DFT results

Task: estimate the r2SCAN result for TiRu3Be8 [P3m1].
Answer: ε″ (interband, 3 eV) 21 and ε″ (interband, 5 eV) 6.9

Q: What does r2SCAN give for Heusler Ni2ZrGa?
A: The theoretical density is 8.30 g/cm³.

Task: estimate the HISS result for YAg5 [F-43m].
Answer: bulk modulus B0 82 GPa

Task: estimate the r2SCAN+rVV10 result for C4H6CdClN2O4P [P-1].
Answer: in-plane effective electron mass m*e,∥ 9.6 m₀, electron DOS effective mass 11 m₀, 300 K effective density of conduction-band states NC 9.2e+20 cm⁻³, spacing of the two lowest CBs 0.08 eV, hole effective mass 3.6 m₀ and hole effective mass parallel to the layers 2.6 m₀

Task: estimate the HSE06 result for O(i) in molybdenum(VI) oxide [Pna21].
Answer: (+/2+) charge transition level above the VBM 1.21 eV, (+/2+) charge transition level below the CBM 1.87 eV, (0/+) charge transition level above the VBM 1.99 eV, (0/+) charge transition level below the CBM 1.08 eV, (2−/0) charge transition level above the VBM 2.36 eV and (2−/0) charge transition level below the CBM 0.72 eV

Task: estimate the r2SCAN with HSE06 band edges result for I(Te) in orthorhombic ruthenium ditelluride (in the growth that favours it most).
Answer: defect formation energy at mid-gap 1.77 eV

Task: estimate the r2SCAN result for orthorhombic calcium bismuth tantalate.
Answer: bulk modulus B0 83 GPa

Task: estimate the r2SCAN result for a (1 0 0) slab of Si2O3Se [Ima2].
Answer: surface energy 1.28 J/m²

Q: What does r2SCAN give for MnFe5 [Amm2]?
A: The calculated energy band gap is 0.00 eV.

Task: estimate the r2SCAN result for Ti2Pd2Au3 [C2/m].
Answer: ε″ (interband, 0.5 eV) 34, ε″ (interband, 0.75 eV) 28, ε″ (interband, 1 eV) 31, ε″ (interband, 1.25 eV) 29, ε″ (interband, 1.5 eV) 28 and ε″ (interband, 2 eV) 26

Q: What does r2SCAN give for Mn2RuZnN [P4/mmm]?
A: The N 2p PDOS per atom integrated over occupied states is 4.2 and the band center ε_2p − EF of occupied N states is -6.81 eV.

Q: What does r2SCAN+rVV10 give for Ga2TeSe2 [Cc]?
A: The Bader volume averaged over Ga sites is 15.8 Å³, the Bader volume averaged over Te sites is 37.0 Å³ and the Bader volume averaged over Se sites is 33.1 Å³.

Task: estimate the r2SCAN result for BaYPd2P2 [P-3m1].
Answer: ε″ (interband, 3 eV) 4.9 and ε″ (interband, 5 eV) 6.2

Q: What does r2SCAN give for indium vanadate [Pnc2]?
A: The Pugh's ratio B/G is 2.72, the P-wave velocity VP is 6.22 km s⁻¹, the transverse sound velocity is 3.09 km s⁻¹, the mean acoustic wave velocity is 3.47 km s⁻¹, the ΘD is 459 K and the amorphous limit of the lattice thermal conductivity is 1.4 W/m-K.

Task: estimate the r2SCAN result for Na5Al(PO4)2F2 [P-3].
Answer: u_rms,∥c(Na, 298 K) 0.115 Å, √⟨u_⊥c²⟩ of Na at 298 K 0.115 Å, u_rms,∥c(Al, 298 K) 0.071 Å, √⟨u_⊥c²⟩ of Al at 298 K 0.070 Å, u_rms,∥c(P, 298 K) 0.072 Å and √⟨u_⊥c²⟩ of P at 298 K 0.070 Å

Task: estimate the r2SCAN result for Zr6FeGa2 [P-62m].
Answer: theoretical density 6.88 g/cm³, formation energy with respect to competing phases 40 meV/atom, cohesive energy of the solid 5.29 eV per atom and DOS at EF 0.94 per eV per atom

When NH4Cl (cubic, Pm-3m) is measured, the density is 1.53 g/cm³ (290 K). When NH4Cl (solid, Pm-3m) is measured, the cohesive energy is 1779.4 kJ/mol, or 3.0737 eV per atom (enthalpy of atomisation at 298 K).
Q: What does r2SCAN+rVV10 give for ammonium chloride [P63mc]?
A: The E_above_hull is 40 meV/atom, the cohesive energy of the solid is 3.24 eV per atom and the theoretical density is 0.90 g/cm³.

Q: What does r2SCAN give for SrY2Se4 [Pnma]?
A: The r2SCAN electronic dielectric constant is 6.21.

Task: estimate the r2SCAN result for palladium silicide [R-3m].
Answer: average net Bader charge per Pd atom -0.41 e and average net Bader charge per Si atom 0.83 e

Q: What does isotropic Eliashberg theory in r2SCAN give for PdAu4Be5 [P4/mmm]?
A: The superconducting critical temperature Tc from the isotropic Eliashberg equations is 3.0 K.

Q: What does r2SCAN give for V8Pd [I4/mmm] (at 4.5 GPa)?
A: The min. optical phonon freq. at Γ (imag. as negative) is 149.3 1/cm.

Q: What does r2SCAN+rVV10 give for Ba3ThSe7 [Imm2] (at 600 K)?
A: The 50% quantile of the κL-weighted phonon frequency distribution for a 100 nm grain size is 38 1/cm and the 90% quantile of the κL-weighted phonon frequency distribution for a 100 nm grain size is 86 1/cm.

Task: estimate the r2SCAN result for Al2WO6 [P-31m].
Answer: ΔEf -2.83 eV per atom

Task: estimate the r2SCAN result for MoSi2-type FeAl2.
Answer: interband absorption onset energy 0.74 eV, solar absorptance αs (opaque) 49 %, luminous transmittance of a 10 nm thick film 16 %, hyperbolic spectral bandwidth Δ(ħω) 0.00 eV and average imaginary part of the interband relative permittivity (800–2500 nm) 7.3